{"formula": "Ba4IrAu", "sg": "C2/c", "xc": "r2SCAN+rVV10", "exfoliation energy [meV/Å²]": 33.5, "exfoliation energy [meV/atom]": 165, "exfoliation energy from a better stacking [meV/Å²]": 33.8, "layer states at Fermi level [per eV per atom]": 0.72, "layer work function [eV]": 2.44}
{"formula": "IrF4", "sg": "P21/c", "xc": "r2SCAN+rVV10", "exfoliation energy [meV/Å²]": 22.8, "exfoliation energy [meV/atom]": 59, "layer ionisation energy [eV]": 8.23}
{"formula": "CrSb2S4Br", "sg": "C2/m", "xc": "r2SCAN+rVV10", "exfoliation energy [meV/Å²]": 31.2, "exfoliation energy [meV/atom]": 162, "layer ionisation energy [eV]": 5.80}
{"formula": "GdH2Cl", "sg": "R-3m", "xc": "r2SCAN+rVV10", "exfoliation energy [meV/Å²]": 14.2}
{"formula": "SnGaInF6", "sg": "P3m1", "xc": "r2SCAN+rVV10", "exfoliation energy [meV/Å²]": 21.0, "exfoliation energy [meV/atom]": 66, "exfoliation energy without relaxing the layer [meV/Å²]": 35.2, "layer step in vacuum level [eV]": 1.67}
{"formula": "Bi3SeCl7", "sg": "P3m1", "xc": "r2SCAN+rVV10", "exfoliation energy [meV/Å²]": 10.4, "exfoliation energy [meV/atom]": 53, "exfoliation energy from a better stacking [meV/Å²]": 11.1}
{"formula": "NpNaCl6", "sg": "C2/m", "xc": "r2SCAN+rVV10", "exfoliation energy [meV/Å²]": 12.0, "exfoliation energy [meV/atom]": 63, "layer ionisation energy [eV]": 7.41}
{"formula": "CdSHBr", "sg": "P63mc", "xc": "r2SCAN+rVV10", "exfoliation energy [meV/Å²]": 22.7, "exfoliation energy [meV/atom]": 82, "layer step in vacuum level [eV]": 2.40, "layer thickness between outermost nuclei [Å]": 4.17}
{"formula": "Ba3Sr2Au4Zn2", "sg": "P-3m1", "xc": "r2SCAN+rVV10", "exfoliation energy [meV/Å²]": 40.2, "exfoliation energy [meV/atom]": 67, "layer states at Fermi level [per eV per atom]": 0.84, "layer work function [eV]": 2.83, "layer thickness between outermost nuclei [Å]": 16.07}
{"formula": "IrAsS4", "sg": "C2/m", "xc": "r2SCAN+rVV10", "exfoliation energy [meV/Å²]": 20.4, "exfoliation energy [meV/atom]": 71, "layer ionisation energy [eV]": 6.17}
{"formula": "ScBiTe3", "sg": "R3m", "xc": "r2SCAN+D4", "exfoliation energy [meV/Å²]": 19.2}
{"formula": "C10H10O5Pb", "sg": "P-1", "xc": "r2SCAN+rVV10", "exfoliation energy [meV/Å²]": 11.9, "exfoliation energy [meV/atom]": 12, "exfoliation energy without relaxing the layer [meV/Å²]": 14.3}
{"formula": "Pr7O8Te2", "sg": "P-4m2", "xc": "r2SCAN+D4", "exfoliation energy [meV/Å²]": 86.5, "exfoliation energy without the dispersion term [meV/Å²]": 79.3}
{"formula": "BiTaTi", "sg": "P4/nmm", "xc": "r2SCAN+rVV10", "exfoliation energy [meV/Å²]": 33.2, "exfoliation energy [meV/atom]": 64, "layer states at Fermi level [per eV per atom]": 0.81, "layer work function [eV]": 4.23, "layer thickness between outermost nuclei [Å]": 8.04}